Calculated properties

YSeO3F (P21/m) by DFT-r2SCAN → unit-cell volume 200.5 Å³, number of formula units Z 2
Au₅Cu₂ (C2/c) by DFT-r2SCAN → unit-cell volume (28 atoms) 447.7 Å³
Zn₂TeSe (P-4m2) by DFT-PBEsol → unit-cell volume 100.5 Å³, number of formula units Z 1
Sc4Ga3N7 (R3m) by DFT-PBEsol → unit-cell volume (hexagonal axes) 436.8 Å³, number of atoms in the cell 42
Be₂GeSiAs₄ (I-4) by DFT-PBEsol → unit-cell volume 308.7 Å³, number of atoms in the cell 16, volume per atom 19.29 Å³
Ga₄BP₅ (I-4m2) by PET-MAD-S 1.6 (machine-learned potential) → unit-cell volume 365.8 Å³, number of atoms in the cell 20
Rb3Ce2PuTe6 (C2/m) by r2SCAN+rVV10 → unit-cell volume (Z = 2) 944.4 Å³
strontium (Im-3m) by DFT-PBEsol → unit-cell volume (2 atoms) 102.0 Å³
SnCuMg (F-43m) by r2SCAN+SOC → unit-cell volume 235.7 Å³, number of atoms in the cell 12, volume per atom 19.64 Å³
Mo₂V₉ (C2/m) by DFT-PBEsol → unit-cell volume (Z = 2) 295.4 Å³, volume per atom 13.43 Å³
GaZn₂Ti₃ (P-3m1) by PET-OMat-S (machine-learned potential) → unit-cell volume (Z = 1) 93.80 Å³
InCuAuY (Imm2) by DFT-r2SCAN → unit-cell volume 156.6 Å³, number of atoms in the cell 8, volume per atom 19.58 Å³
In₄CuP₄Se (R3m) by DFT-PBEsol → unit-cell volume (hexagonal axes) 726.2 Å³, number of formula units Z 3, volume per atom 24.21 Å³
Cs2KP (P63/mmc) by DFT-r2SCAN → unit-cell volume 335.4 Å³, number of formula units Z 2
TaHfSi (Pnma) by MACE-MPA-0 (machine-learned potential) → unit-cell volume 209.4 Å³, number of atoms in the cell 12, volume per atom 17.45 Å³
Ba9Zr8SnO27 (P-31m) by DFT-r2SCAN → unit-cell volume 665.5 Å³, number of atoms in the cell 45